With r²SCAN, we obtain for tetragonal AlPt4Ca2Si3 [P-4m2] a unit cell volume (Z = 1) of 175.7 Å³ and a volume per atom of 17.57 Å³.
Calculations on Zr6NiSb2 [P-62m] with r²SCAN yield a unit-cell volume of 192.2 Å³, a number of formula units Z of 1 and a volume per atom of 21.36 Å³.
With SevenNet-0 (machine-learned potential), we obtain for orthorhombic AlIn2YN4 [Pmm2] a unit cell volume (Z = 1) of 100.6 Å³.
Calculations on BaNi2Al [P21/m] with r²SCAN yield a unit-cell volume of 745.9 Å³, a number of atoms in the cell of 32 and a volume per atom of 23.31 Å³.
Calculations on cubic OsTi6As [Pm-3] with GGA-PBE yield a unit cell volume of 127.3 Å³ and a number of formula units Z of 1.
With MACE-MPA-0+D3(BJ) (machine-learned potential), we obtain for GeTeO4 [Cmmm] a volume of the unit cell (Z = 2) of 144.5 Å³ and a volume per atom of 12.04 Å³.
Calculations on orthorhombic AlGeF5 [P212121] with r²SCAN yield a unit-cell volume (Z = 4) of 360.9 Å³ and a volume per atom of 12.89 Å³.
Calculations on orthorhombic PbCd5O10B2 [Pnma] with r²SCAN yield a unit cell volume of 910.1 Å³ and a number of atoms in the cell of 72.
With PET-MAD-S 1.6 (machine-learned potential), we obtain for Cd2SeTe [R3m] a volume of the unit cell (hexagonal axes) of 384.3 Å³ and a number of atoms in the cell of 12.
Calculations on Ba4Zr3TiO12 [P4/mmm] with r2SCAN+rVV10 yield a cell volume V of 285.0 Å³ and a number of formula units Z of 1.
Calculations on mohite (dicopper tin trisulfide) with r²SCAN yield a cell volume V of 481.0 Å³ and a number of formula units Z of 4.
With r²SCAN, we obtain for trigonal Pb3GeSn2 [P3m1] a unit cell volume of 218.7 Å³, a number of atoms in the cell of 6 and a volume per atom of 36.45 Å³.
Calculations on rhombohedral CrInO3 [R-3] with r2SCAN+U yield a unit cell volume (hexagonal axes, 30 atoms) of 336.3 Å³.
With N12, we obtain for trigonal Ta2Ag2MgBaO8 [P-3] a cell volume V of 202.0 Å³ and a number of formula units Z of 1.
With GGA-PBEsol, we obtain for LaNiO3 [R-3c] a unit-cell volume (hexagonal axes) of 328.1 Å³ and a number of atoms in the cell of 30.
Calculations on rhombohedral Sn2Cd2MgS5 [R-3m] with r²SCAN yield a volume of the unit cell (hexagonal axes) of 644.2 Å³ and a number of formula units Z of 3.
With r²SCAN, we obtain for tetragonal Sn2InCu12 [I4/m] a cell volume V of 404.5 Å³ and a number of atoms in the cell of 30.
With r²SCAN, we obtain for orthorhombic V2CaB6 [Immm] a volume of the unit cell (18 atoms) of 173.7 Å³.
With GFN1-xTB (tight binding), we obtain for tetragonal Ag5FCl4 [I4/mmm] a unit cell volume (Z = 2) of 438.9 Å³.
With SevenNet-l3i5 (machine-learned potential), we obtain for rhombohedral LuCsCl2Br2 [R3m] a cell volume (hexagonal axes) of 625.6 Å³, a number of formula units Z of 3 and a volume per atom of 34.75 Å³.
With MACE-MPA-0 (machine-learned potential), we obtain for trigonal Ir2SrO6 [P-31m] a volume of the conventional unit cell (9 atoms) of 131.7 Å³ and a volume per atom of 14.63 Å³.
Calculations on monoclinic Zn6S2SeTe3 [Cm] with GGA-PBEsol yield a cell volume of 588.4 Å³ and a number of formula units Z of 2.
Calculations on orthorhombic MgBaSe2 [Cmcm] with DFT-LDA yield a unit cell volume (Z = 4) of 455.2 Å³.
With DFT-LDA, we obtain for rhombohedral Al3InN3As [R3m] a conventional cell volume (hexagonal axes) of 333.1 Å³ and a number of formula units Z of 3.
Calculations on L12 Au3Ag [Pm-3m] with DFT-LDA yield a conventional cell volume of 65.52 Å³ and a number of atoms in the cell of 4.
Calculations on LiRuP2O6 [R3] with SevenNet-l3i5 (machine-learned potential) (remark: doubtful: it relaxed to a cell whose proportions differ from the given one's by over 8%) yield a volume of the unit cell (hexagonal axes) of 613.9 Å³ and a number of formula units Z of 3.
Calculations on fluorite-type iron disilicide with r2SCAN+rVV10 yield a unit cell volume of 151.9 Å³ and a number of formula units Z of 4.
With sX-LDA, we obtain for Ba2SnPbO6 [Fm-3m] a volume of the conventional unit cell of 563.3 Å³ and a number of formula units Z of 4.
Calculations on K2TeS3 [Cc] with DFT-LDA yield a unit cell volume (24 atoms) of 669.7 Å³ and a volume per atom of 27.90 Å³.
Calculations on SiC [P3m1] with PET-OMat-S (machine-learned potential) yield a volume of the conventional unit cell of 65.65 Å³ and a number of atoms in the cell of 6.
Calculations on hexagonal AsTeF [P63mc] with GGA-PBEsol yield a unit cell volume of 128.4 Å³, a number of formula units Z of 2 and a volume per atom of 21.40 Å³.
With r2SCAN+D3(BJ), we obtain for monoclinic Mo5S6Se4 [Cm] a volume of the conventional unit cell of 568.4 Å³, a number of formula units Z of 2 and a volume per atom of 18.95 Å³.